crystal	space group	system	theory	remark	result
RbH2I	Pmmn	-	r2SCAN+rVV10 shifted to the HSE06 gap	-	refractive index at long wavelengths 1.68; electronic permittivity 2.83; refractive index at 589 nm 1.72; birefringence at long wavelengths 0.055; birefringence at 589 nm 0.061; Abbe number 29
Sn2P2Se6	P2_1/c	-	r2SCAN+rVV10	-	elastic constant (C11) 57.5 GPa; elastic constant (C12) 16.7 GPa; elastic constant (C13) 14.9 GPa; elastic constant (C22) 32.7 GPa; elastic constant (C23) 20.7 GPa; elastic constant (C33) 35.4 GPa
PbTiTeO6	P312	-	r2SCAN	without LO-TO splitting	top optical phonon 687 cm⁻¹
HfTeSe4	C2/m	2D sheet, 1-layer slab	optB88-vdW	-	surface electron affinity 4.8 eV
Au2AgZn	P4/mmm	-	SOGGA	-	elastic constant C33 161.2 GPa; elastic constant C44 64.08 GPa; Poisson's ratio (Hill average) 0.413; longitudinal speed of sound in a polycrystal 3.571 km/s; transverse speed of sound in a polycrystal 1.373 km/s; elastic Debye temperature 184.8 K
BaGa2As	Cm	-	r2SCAN+rVV10	-	mean Bader basin volume (Ba) 26.9 Å³; mean Bader basin volume (Ga) 21.2 Å³; mean Bader basin volume (As) 31.2 Å³
SbB3O6	C2	evaluated at temperature T = 300 K	r2SCAN	-	frequency below which heat is carried in 100 nm grains (50%) 81 cm-1; frequency below which heat is carried in 100 nm grains (90%) 558 cm-1
BaHfN2	I-42d	-	r2SCAN	-	bulk modulus 90 GPa
MgZrTeO6	P312	-	PET-MAD-S 1.6+D3(BJ) (machine-learned potential)	-	lowest optical phonon at the zone centre (negative if imaginary) 55.15 cm⁻¹
MnNiS2O8	P-3m1	-	mTASK	doubtful	mean electron mass 6.40 electron masses
KLiCuF6	C2/m	-	r2SCAN	-	energy above hull 59 meV/atom; cohesive energy 3.43 eV/atom; density 3.19 g/cm³
Pnma Ni2Si(001) on P21/m HfS3(001)	-	-	r2SCAN+rVV10	this method failed a lab check: work of separation	work of separation 1.44 J/m²